Computed values

According to HSE, CaVMnP2 (I-4m2, no. 119) has a calculated energy gap for one spin direction of 0.82 eV.
At the r²SCAN level, Mg3Au2Al7 (R-3m, no. 166) shows a bandwidth of hyperbolic dispersion of 0.00 eV and a mean imaginary dielectric constant ε₂ due to interband transitions at wavelengths of 800 to 2500 nm of 66.
At the r²SCAN level, Er3Cu4Sn4 (C2/m, no. 12) shows an elastic stiffness constant C11 of 170 GPa, an elastic stiffness constant C12 of 45.1 GPa, an elastic stiffness constant C13 of 55.7 GPa, an elastic stiffness constant C22 of 170 GPa, an elastic stiffness constant C23 of 73.3 GPa and an elastic stiffness constant C33 of 151 GPa.
At the GGA-PBEsol level, a 2D sheet of BiSb3SeTe5 (in-plane uniaxial ε = +1%, ⊥ shortest lattice translation) shows an electron effective mass m* of 0.09 m_e.
At the r²SCAN+rVV10 level, BeSnSb2 (I-42d) (at 300 K) shows a phononic part of the thermal conductivity for heat flow along the crystallographic a axis of 21 W/m-K, a κ_lat (b axis) of 21 W/m-K and a κ_L,c of 18 W/m-K.
At the HSE06 with spin–orbit coupling level, LiBeAs (P4/nmm, no. 129) shows a n_i(900 K) of 5.5e+15 per cm³.
At the HSE06 with spin–orbit coupling level, the Ge0.90625Sn0.09375–ZnS0.5Se0.4375Te0.0625 heterointerface, coherently strained to (110)-oriented GaAs shows a valence band lineup (first layer measured from the second layer) of 1.768 eV, a calculated bandgap of the first layer of 0.366 eV and a calculated bandgap of the second layer of 2.313 eV.
According to r²SCAN, Ti2Pd8Sb (C2/m, no. 12) has a worst-axis ρ_0λ of 27.8 ×10⁻¹⁶ Ω m².
According to MS2, MnAgGa2 (P4/mmm, no. 123) has a formation energy from the elements of -0.12 eV/atom.
At the r²SCAN level, Ca3CrN4 (Pmn21) shows a mean atoms-in-molecules (AIM) basin volume for Ca of 13.4 Å³, a mean atoms-in-molecules (AIM) basin volume for Cr of 8.0 Å³ and a mean atoms-in-molecules (AIM) basin volume for N of 18.9 Å³.
According to r²SCAN, Ta2CuB2 (C2/m, no. 12) has a D_calc of 13.15 g cm⁻³, a ΔE vs. competing phases of 21 meV/atom, an E_coh of 7.12 eV/atom and a density of states at the Fermi level of 0.21 per eV per atom.
At the r²SCAN level, MgTaRhIr (F-43m, no. 216) shows an ε_2^inter(0.5 eV) of 46, an ε_2^inter(0.75 eV) of 49, an ε_2^inter(1 eV) of 20, an ε_2^inter(1.25 eV) of 12, an ε_2^inter(1.5 eV) of 15 and an ε_2^inter(2 eV) of 19.
According to r²SCAN, LaPd4As3 (P4/mmm, no. 123) has a La-site V_zz of -0.22 ×10²¹ V/m², a La-site field-gradient asymmetry parameter of 0.00, an absolute value of the nuclear quadrupole coupling constant of lanthanum of 1.09 MHz and a highest La NQR frequency of 0.234 MHz.
According to HISS, Cs4RuO4 (C2/m) has a calculated energy gap of 2.70 eV.
According to rSCAN, Hf6CoGa2 (P-62m, no. 189) (at p = 4 GPa) has a density of states within about 0.2 eV of the Fermi energy of 0.993 states/eV per atom.
According to r²SCAN+rVV10, BaGe2Br6 (C2/m, no. 12) has a mean Bader effective charge Q_B of Ba of 1.58 e, a mean Bader effective charge Q_B of Ge of 0.99 e and a mean Bader effective charge Q_B of Br of -0.59 e.
According to r²SCAN+rVV10, CoAgNi4Ga2 (I4/mmm, no. 139) has a V/N of 12.0 Å3/atom.
At the r²SCAN level, Ca4ScTa3N8 (R-3m, no. 166) shows a mean atoms-in-molecules (AIM) basin volume for Ca of 11.3 Å³, a mean atoms-in-molecules (AIM) basin volume for Sc of 8.6 Å³, a mean atoms-in-molecules (AIM) basin volume for Ta of 10.6 Å³ and a mean atoms-in-molecules (AIM) basin volume for N of 13.7 Å³.
At the r²SCAN level, CaMg2F6 (C2/m) shows a G-modulus of 35 GPa and a Young's modulus E of 90 GPa.
According to PET-OMat-S (machine-learned potential), HfZr2NbN4 (I4/mmm, no. 139) has an elastic tensor component C44 of 82.10 GPa, a Voigt-Reuss-Hill Poisson ratio ν_VRH of 0.297, a polycrystalline longitudinal sound velocity of 6.765 km s⁻¹, a polycrystalline shear wave velocity of 3.634 km s⁻¹ and a Debye characteristic temperature from elastic data of 531.8 K.
According to r²SCAN, Lu5Ge3C (P63/mcm, no. 193) has an ε_2^inter(0.5 eV) of 26, an ε_2^inter(0.75 eV) of 18, an ε_2^inter(1 eV) of 19, an ε_2^inter(1.25 eV) of 28, an ε_2^inter(1.5 eV) of 21 and an ε_2^inter(2 eV) of 13.
According to r²SCAN, ScNbSn (P4/nmm, no. 129) has a Fermi-level density of states g(E_F) in the presence of SOC of 0.61 per eV per atom.
At the HSE06 with spin–orbit coupling level, Hg0.6875Cd0.3125Te/Hg0.1875Zn0.25Cd0.5625Te on CdTe(001) shows a conduction band lineup (second layer measured from the first layer) of 0.661 eV, a valence band lineup (first layer measured from the second layer) of 0.195 eV, a calculated bandgap of the first layer of 0.105 eV and a calculated bandgap of the second layer of 0.961 eV.
According to r²SCAN with spin–orbit coupling, hole carriers in CaBi2O4 (C2/m, no. 12) has a Seebeck coefficient S at T = 600 K and doping concentration 1e+18 cm⁻³ of 804 μV/K, a Seebeck coefficient S at T = 600 K and doping concentration 1e+19 cm⁻³ of 605 μV/K, a Seebeck coefficient S at T = 600 K and doping concentration 1e+20 cm⁻³ of 408 μV/K and a Seebeck coefficient S at T = 600 K and doping concentration 1e+21 cm⁻³ of 216 μV/K.